DFT results

| Formula | Space group | Method | Result |
|---|---|---|---|
| orthorhombic BaSnS2 | Pmc21 | r²SCAN+rVV10 | average Bader volume per Ba atom 25.6 Å3; average Bader volume per Sn atom 25.1 Å3; average Bader volume per S atom 30.4 Å3 |
| rhombohedral barium metatitanate | - | DFT (r2SCAN) | average Bader volume per Ba atom 20.6 Å3; average Bader volume per Ti atom 7.1 Å3; average Bader volume per O atom 12.5 Å3 |